Simulation summary

Calculations on CsRbLi2Se2 in P4mm with r²SCAN yield a cell volume of 168.3 Å³ and a number of formula units Z of 1.

With SevenNet-0+D3(BJ) (machine-learned potential), we obtain for rhombohedral Li₂ZrWO₆ in R3 a unit cell volume (hexagonal axes) of 328.8 Å³ and a number of atoms in the cell of 30.

With GGA-PBEsol, we obtain for tetragonal Nb₂W in I4/mmm a unit cell volume (6 atoms) of 100.8 Å³.

With SevenNet-l3i5 (machine-learned potential), we obtain for monoclinic SnPSe₂ in P2₁/m a unit-cell volume of 218.8 Å³, a number of atoms in the cell of 8 and a volume per atom of 27.36 Å³.

With GGA-PBEsol, we obtain for orthorhombic IrCu in Cmmm a cell volume (4 atoms) of 52.87 Å³.

Calculations on Cu3Au-type PtCu₃ with r2SCAN-L yield a unit cell volume of 51.20 Å³ and a number of formula units Z of 1.

Calculations on monoclinic Na₃Cu₂AuC₆ in C2/m with B3LYP yield a cell volume V (Z = 2) of 447.0 Å³.

With PET-OMat-S (machine-learned potential), we obtain for rhombohedral MgMnIn₄Se₈ in R3m (remark: not the ground state) a cell volume V (hexagonal axes) of 1119 Å³ and a number of atoms in the cell of 42.

With GGA-PBEsol, we obtain for tetragonal GaSb (gallium antimonide) in I4̄m2 a cell volume (Z = 2) of 90.98 Å³.

Calculations on EuPt5 in P6/mmm with r²SCAN yield a unit cell volume of 110.5 Å³ and a number of atoms in the cell of 6.

With r²SCAN, we obtain for tetragonal Hf₂MnCd₂ in I4/mmm a unit cell volume of 198.0 Å³ and a number of atoms in the cell of 10.

With LDA, we obtain for tetragonal Sr₂ScTaO₆ in P4/mmm a volume of the unit cell (10 atoms) of 128.8 Å³.

Calculations on monoclinic Ga₂AlB₂As₅ in Cm with HSE yield a volume of the conventional unit cell (Z = 2) of 376.3 Å³.

Calculations on orthorhombic Ca₂Ni₃Sn₂ in Pmma with r²SCAN yield a unit-cell volume of 287.0 Å³, a number of atoms in the cell of 14 and a volume per atom of 20.50 Å³.

Calculations on tetragonal Ba₁₀Bi₄O₃ in I4/mmm with r2SCAN+rVV10 yield a unit cell volume of 1150 Å³, a number of formula units Z of 2 and a volume per atom of 33.83 Å³.

Calculations on MgCd2AsClI2 in Pm with GGA-PBEsol yield a unit cell volume of 236.3 Å³ and a number of formula units Z of 1.

Calculations on CdHg3S4 in I-42m with HSE yield a cell volume V of 415.5 Å³ and a number of formula units Z of 2.

With r2SCAN+D4, we obtain for orthorhombic InGa₃PAs₃ in Amm2 a unit cell volume of 371.7 Å³ and a number of formula units Z of 2.

With r2SCAN+rVV10, we obtain for orthorhombic NiCoPS₃ in Pmn2₁ a volume of the unit cell of 171.6 Å³, a number of formula units Z of 2 and a volume per atom of 14.30 Å³.

Calculations on orthorhombic MnF₃ (manganese(III) fluoride) in C222₁ with r2SCAN+U yield a conventional cell volume of 187.7 Å³, a number of formula units Z of 4 and a volume per atom of 11.73 Å³.

With LDA, we obtain for orthorhombic BP (boron phosphide) in Fmm2 a volume of the unit cell (Z = 4) of 127.3 Å³.

Calculations on AlGa2P2As in Imm2 with PET-MAD-S 1.6 (machine-learned potential) yield a unit cell volume of 253.6 Å³, a number of atoms in the cell of 12 and a volume per atom of 21.14 Å³.

Calculations on trigonal SnSi₃C₂Ge₂ in P3m1 with GGA-PBE yield a conventional cell volume of 129.1 Å³, a number of formula units Z of 1 and a volume per atom of 16.14 Å³.

With RPBE, we obtain for L12 TiRh₃ a cell volume V of 58.41 Å³, a number of formula units Z of 1 and a volume per atom of 14.60 Å³.

Calculations on monoclinic B₅P₂AsBi₂ in C2 with PBE0 yield a cell volume (20 atoms) of 297.4 Å³.

With r2SCAN+rVV10, we obtain for monoclinic FePdSnGeS₄ in Pc a unit-cell volume of 313.3 Å³, a number of atoms in the cell of 16 and a volume per atom of 19.58 Å³.

Calculations on trigonal Ta₃Fe₈Ga in P3m1 with r²SCAN yield a volume of the conventional unit cell (12 atoms) of 158.4 Å³.

With r2SCAN+rVV10, we obtain for orthorhombic MgSb₂S₄ in Pnma a volume of the conventional unit cell of 634.8 Å³ and a number of atoms in the cell of 28.

With PET-OMAD-S (machine-learned potential), we obtain for HfC in P63mc a unit cell volume of 115.8 Å³ and a number of formula units Z of 4.

Calculations on orthorhombic BiNi₂TiO₆ in Pbcn with r2SCAN+U+rVV10 yield a conventional cell volume (80 atoms) of 877.6 Å³.

With GGA-PBEsol, we obtain for tetragonal HfTi₄MoN₆ in P4/mmm a volume of the unit cell of 117.7 Å³ and a number of formula units Z of 1.

Calculations on rhombohedral Nb₂W₅ in R3̄m with SevenNet-0 (machine-learned potential) yield a cell volume (hexagonal axes) of 351.3 Å³ and a number of formula units Z of 3.